Calculated properties

With r2SCAN, we obtain for YHfCoAs2 (No. 186) a minimum cobalt–arsenic bond distance d_min of 2.42 Å, a minimum hafnium–cobalt bond distance d_min of 2.57 Å and a minimum yttrium–arsenic bond distance d_min of 2.90 Å.
With r2SCAN, we obtain for Sr2CaWO6 (Fm-3m) a minimum tungsten–oxygen bond distance d_min of 1.91 Å, a minimum calcium–oxygen bond distance d_min of 2.22 Å and a minimum strontium–oxygen bond distance d_min of 2.93 Å.
With HSE06, we obtain for Ca migration by the interstitial mechanism in YOF (R-3m) (rhombohedral, charge +2) (remark: In r2SCAN the search met a form with two or more host atoms on other elements' sites, 2.2 eV under the path's top) a migration barrier in all three dimensions of 3.82 eV.
Calculations on the Y7Ru2Te2 (010) surface (No. 44) (top layer Y, then Y and Y) with r2SCAN yield a work function Φ of 3.06 eV.
Calculations on holes in KNaS (No. 62) with HSE06 with spin–orbit coupling yield a maximum power factor per unit relaxation time (PF/τ) at room temperature of 9.6 ×10¹⁰ W/(m K² s), a maximum power factor per unit relaxation time (PF/τ) at 600 K of 19 ×10¹⁰ W/(m K² s) and a maximum power factor per unit relaxation time (PF/τ) at 900 K of 24 ×10¹⁰ W/(m K² s).
With r2SCAN+rVV10, we obtain for C14H6Br2S4 (No. 14) a ΔE_f of 0.14 eV atom⁻¹.
Calculations on holes in NbP (I41md) with r2SCAN with spin–orbit coupling (remark: The undoped crystal's own electrons and holes change the coefficient by 10 μV/K or more up to 10²⁰ per cm³ at 300 K, up to 10²⁰ at 600 K and up to 10²¹ at 900 K, and the second set's often at heavier doping and lower temperature too. Those values, of which some even have their sign reversed, hang on the overlap, and on giving electrons and holes the same relaxation time. r2SCAN can close a real gap. HSE06 gives these bands no gap) yield a thermoelectric power (TEP) at 600 K with doping of 1e+18 per cubic centimetre of -13 uV/K, a thermoelectric power (TEP) at 600 K with doping of 1e+19 per cubic centimetre of -11 uV/K, a thermoelectric power (TEP) at 600 K with doping of 1e+20 per cubic centimetre of 17 uV/K and a thermoelectric power (TEP) at 600 K with doping of 1e+21 per cubic centimetre of 64 uV/K.
Calculations on In3Ga2N3Sb2 (No. 44) with PBEsol yield a calculated band-gap energy of 0.00 eV.
With PBEsol+DMFT, we obtain for LiVSe3 (No. 8) a largest screened d-shell local moment in the paramagnetic phase of 0.000 Bohr magnetons and a maximum instantaneous local moment of a d shell of 1.743 Bohr magnetons.
With r2SCAN, we obtain for YPtIn6 (No. 123) a ⟨V_Bader⟩(Y) of 21.0 Å³, a ⟨V_Bader⟩(Pt) of 25.0 Å³ and a ⟨V_Bader⟩(In) of 25.1 Å³.
Calculations on Ge3SiO8 (No. 154) with r2SCAN yield a 11 component of the elastic stiffness tensor in Voigt notation of 67.5 GPa, a 12 component of the elastic stiffness tensor in Voigt notation of 22.4 GPa, a 13 component of the elastic stiffness tensor in Voigt notation of 25.1 GPa, a 33 component of the elastic stiffness tensor in Voigt notation of 112 GPa, a 44 component of the elastic stiffness tensor in Voigt notation of 39.9 GPa and a 14 component of the elastic stiffness tensor in Voigt notation of -2.8 GPa.
Calculations on Ta3Pb (No. 123) with r2SCAN+SOC yield a DOS within ~0.2 eV of E_F of 0.558 states/eV per atom and an average Fermi velocity of 3.798 10⁵ m/s.
With HSE06, we obtain for Ba5Ag2F12 (No. 12) a calculated band-gap energy of 4.62 eV.
Calculations on BaZnF4 (No. 62) with r2SCAN yield a wavenumber of the most intense infrared band of 152 cm-1, an integrated intensity of the strongest infrared absorption band of 250 km/mol, a total IR intensity of 1333 km/mol and a maximum polar-mode LO frequency ω_LO of 516 cm-1.
Calculations on Hf6Fe5Ir (No. 65) with r2SCAN yield a magnetization M of 0.00 Bohr magnetons per atom.
With HSE06 with spin–orbit coupling, we obtain for holes in TeO2 (No. 43) a thermoelectric power (TEP) at 600 K with doping of 1e+18 per cubic centimetre of 799 uV/K, a thermoelectric power (TEP) at 600 K with doping of 1e+19 per cubic centimetre of 600 uV/K, a thermoelectric power (TEP) at 600 K with doping of 1e+20 per cubic centimetre of 402 uV/K and a thermoelectric power (TEP) at 600 K with doping of 1e+21 per cubic centimetre of 206 uV/K.
With r2SCAN, we obtain for Ni7Ga (No. 225) a mass density of 9.23 g cm⁻³.
Calculations on RbBa4F10 (No. 139) with HSE06 yield a calculated band-gap energy of 0.00 eV.
Calculations on NiPt3Ag2 (No. 164) with r2SCAN yield a PDOS(E_F) of nickel 3d orbitals per eV per atom of Ni of 0.76, a PDOS(E_F) of platinum 5d orbitals per eV per atom of Pt of 0.62 and a PDOS(E_F) of silver 4d orbitals per eV per atom of Ag of 0.053.
Calculations on SnGeS4 (No. 7) with PBEsol+D3(BJ) yield a mixing enthalpy with respect to Pna21 SnS2 and Pna21 GeS2 of -4.645 meV per atom.
Calculations on CoPd7 (No. 225) with HSE06 (remark: doubtful) yield a magnetization M of 0.61 Bohr magnetons per atom.
Calculations on HoTe3 (Cmcm) with r2SCAN+rVV10 yield a PDOS(E_F) of holmium 5d orbitals per eV per atom of Ho of 0.037, a PDOS(E_F) of tellurium 5s orbitals per eV per atom of Te of 0.017 and a PDOS(E_F) of tellurium 5p orbitals per eV per atom of Te of 0.23.
With SevenNet-l3i5 (machine-learned potential), we obtain for YScHf (No. 107) an isotropic shear modulus μ (Hill approximation) of 16.05 GPa, an E_Hill of 44.63 GPa, a single-crystal elastic constant C11 of 91.69 GPa, a single-crystal elastic constant C12 of 45.01 GPa, a single-crystal elastic constant C13 of 61.92 GPa and a single-crystal elastic constant C33 of 96.53 GPa.
With r2SCAN, we obtain for Li2Ni2Ga2Al (R-3m) a magnetization M of 0.00 Bohr magnetons per atom.